Within DFT-r2SCAN, the GaMg6Ge2 (30-32) surface (P-62m, no. 189) is found to have a work function φ of 3.77 eV.
Within r²SCAN+rVV10 shifted to the HSE06 gap, PtTb7I12 (R-3, no. 148) (remark: 4f levels left out) is found to have a computed absorption edge offset above Eg of 0.15 eV, a direct absorption onset at α = 10 μm⁻¹ of 1.15 eV, a direct optical absorption coefficient α at λ = 589 nm of 17 per μm and an ideal solar cell efficiency for a 0.5 μm thick absorber with direct absorption only of 11.5 %.
Within DFT-r2SCAN, NbTiCP (P-3m1, no. 164) is found to have a Fermi-level density of states of 0.21 per eV per atom.
Within DFT-HSE06, a C-on-O substitution (C_O) in CoAgO2 (P63/mmc, no. 194) (4f position, fractional coordinates 1/3, 2/3, 0.16) (remark: further charges may be stable) is found to have an acceptor ionization energy (0/−1) of 1.29 eV, an acceptor level (0/−1) below Ec of 1.47 eV, a double acceptor level (−1/−2) above Ev of 2.54 eV and a double acceptor level (−1/−2) below Ec of 0.21 eV.
Within r²SCAN+SOC, Zr2Ni2GaBi (I-42d) (remark: The undoped crystal's own electrons and holes change the coefficient by 10 μV/K or more up to 10¹⁹ per cm³ at 600 K and up to 10²⁰ at 900 K, and the second set's often at heavier doping and lower temperature too. Those values, of which some even have their sign reversed, hang on the gap, and on giving electrons and holes the same relaxation time. HSE06 gives these bands a gap of 0.60 eV) is found to have a Seebeck coefficient α at 300 K without doping of -328 μV K⁻¹, a Seebeck coefficient α at 600 K without doping of -210 μV K⁻¹ and a Seebeck coefficient α at 900 K without doping of -202 μV K⁻¹.
Within DFT-r2SCAN, BiRh2La (Pnma, no. 62) is found to have a bare intraband plasma frequency ħω_p of 2.96 eV, a lowest bare plasma energy over all polarisations of 2.52 eV, a lowest plasmon excitation energy of 11.13 eV, a −ε′/ε″ (633 nm) of 0.26, a solar absorptance at zero transmittance of 41 % and a T_vis of a 10 nm film of 34 %.
Within r²SCAN+rVV10, In3AgAs2S2 (P-4m2, no. 115) (for T = 600 K) is found to have a lattice thermal conductivity along the a axis of 0.95 W/(m·K), a b-axis lattice thermal conductivity of 0.95 W/(m·K) and a κL along c of 0.33 W/(m·K).
Within r²SCAN shifted to the HSE06 gap, MgAmSi2O6 (C2/c) is found to have a computed absorption edge offset above Eg of 1.38 eV, a direct absorption onset at α = 10 μm⁻¹ of 3.76 eV, a direct optical absorption coefficient α at λ = 589 nm of 0.10 per μm and an ideal solar cell efficiency for a 0.5 μm thick absorber with direct absorption only of 7.0 %.
Within DFT-r2SCAN, PdLi (P-6m2, no. 187) is found to have a CIE L* of 81, an a* value of -1, a b* (CIELAB color) of 4 and a C* of 4.
Within DFT (LDA), Al4CuPtIr2 (C222, no. 21) is found to have a D(E) averaged from about 0.2 eV below to about 0.2 eV above EF of 0.302 states/eV per atom.
Within HSE06+SOC, holes in the valence band of Y15LaO24 (C2, no. 5) (remark: The holes are so heavy that they may hop rather than move in bands, which the calculation assumes) is found to have a thermopower at 300 K for a doping level of 1e+18 cm⁻³ of 725 μV K⁻¹, a thermopower at 300 K for a doping level of 1e+19 cm⁻³ of 527 μV K⁻¹, a thermopower at 300 K for a doping level of 1e+20 cm⁻³ of 329 μV K⁻¹ and a thermopower at 300 K for a doping level of 1e+21 cm⁻³ of 138 μV K⁻¹.
Within DFT-r2SCAN, Rh3Sr4O10 (I4/mmm, no. 139) is found to have a NN Rh–O separation of 1.95 Å and a NN Sr–O separation of 2.44 Å.
Within DFT (LDA), the AlIr2Ta2Sb (110) surface (I-42d, no. 122) (10.7 Å thick film) (remark: doubtful: it includes the strain energy of another functional's geometry) is found to have a surface energy of 2.46 J/m^2.
A neutral H interstitial in Sc2Pd2Ge3 (P21/m) (28-atom cell) was studied in DFT-PBEsol, where its D(E) averaged from about 0.4 eV below to about 0.4 eV above EF equals 0.429 states/eV per atom.
SrP (P-62m, no. 189) was studied in DFT-HSE06, where its computed Eg^dir equals 1.86 eV.
TaAl5 (R32) was studied in DFT-r2SCAN, where its calculated density equals 5.481 g/cc, its mean nearest-neighbour distance equals 2.738 Å, its lattice parameter a equals 4.995 Å, its unit cell dimension c equals 13.29 Å and its average Ta-site bond length (12 nearest neighbors) equals 2.822 Å.
CuNiCo (P4mm, no. 99) was studied in DFT-r2SCAN, where its lowest zone-center optical phonon frequency (negative if imaginary) equals 98.96 cm^-1.
VSnS4 (P-3m1, no. 164) was studied in rVV10, where its formation energy equals -0.65 eV/atom.
GaAgCa2 (Fm-3m, no. 225) was studied in DFT-PBEsol, where its formation energy equals -0.36 eV/atom.
Within DFT-r2SCAN, the 193Ir Mössbauer resonance in GaInIrCa (Cmc21, no. 36) is found to have an isomer shift (IS) at the Ir site relative to Ir metal of 0.49 mm/s.
Within r²SCAN shifted to the HSE06 gap, Rb2Pt(OH)6 (R-3) is found to have a refractive index for 589 nm light polarised normal to the c axis of 1.75 and a c-axis refractive index at 589 nm of 1.79.
Within r²SCAN+U+rVV10, Magnéli phase V5O9 is found to have a calculated density of 4.71 g/cc, an energy relative to competing phases of 2 meV atom⁻¹ and a DOS at EF of 0.14 per eV per atom.
Y8SbP3Te4 (R-3m) was studied in r²SCAN+rVV10, where its real part of the dielectric function at 633 nm equals 6.6 and its imaginary relative permittivity (2nk) at 633 nm equals 5.4.
Within r²SCAN+SOC, GaAgTe2 (P-4m2, no. 115) (remark: The undoped crystal's own electrons and holes change the coefficient by 10 μV/K or more up to 10¹⁹ per cm³ at 300 K, up to 10¹⁹ at 600 K and up to 10²⁰ at 900 K, and the second set's often at heavier doping and lower temperature too. Those values, of which some even have their sign reversed, hang on the gap, and on giving electrons and holes the same relaxation time. r2SCAN usually makes a gap too narrow. HSE06 gives these bands a gap of 0.31 eV) is found to have a Seebeck tensor component Saa at 300 K without doping of -95 μV K⁻¹, a Seebeck tensor component Saa at 600 K without doping of -104 μV K⁻¹, a Seebeck tensor component Saa at 900 K without doping of -91 μV K⁻¹, an undoped c-axis Seebeck coefficient at 300 K of -56 μV K⁻¹, an undoped c-axis Seebeck coefficient at 600 K of -88 μV K⁻¹ and an undoped c-axis Seebeck coefficient at 900 K of -80 μV K⁻¹.